First-principles data

crystal; symmetry; case; method; remark; result
Cu5Cd2Al; I4/mmm; -; r2SCAN; -; "density 8.511 g/cm³; mean distance to the nearest neighbour 2.559 Å; lattice constant a 4.155 Å; lattice constant c 12.88 Å; mean distance from the Cd site to its 12 nearest neighbours 2.828 Å"
β-SnS; Cmcm; lithium dopant on a tin site; HSE06; By its imaginary polar vibration the perfect crystal would distort at 0 K, and these numbers are for the undistorted form; "transition level above valence band (0/-1) 0.00 eV; transition level below conduction band (0/-1) 0.57 eV"
Fe3OF5; P21; -; r2SCAN+U; -; "field gradient Vzz (O) -3.45 ×10²¹ V/m²; field gradient's asymmetry (O) 0.30; quadrupole coupling size (O) 2.14 MHz; highest NQR line (O) 0.630 MHz"
MnTe6O13; R-3; -; r2SCAN+U; -; largest spin moment within a sphere 4.22 μB
Cs9Fe2O8; C2/c; -; HSE06; -; computed gap of one spin 3.31 eV
Ca3Ni2Zn9; Immm; -; r2SCAN; -; "mean Bader charge (Ca) 1.36 e; mean Bader charge (Ni) -0.50 e; mean Bader charge (Zn) -0.34 e"
RuSi (100) covered by Ti (10-10); -; -; r2SCAN+rVV10; -; "shortest distance across 2.35 Å; interface dipole -0.78 eV"
Mo2Br8Cl; C2/m; -; r2SCAN+U+rVV10; -; computed band gap 0.15 eV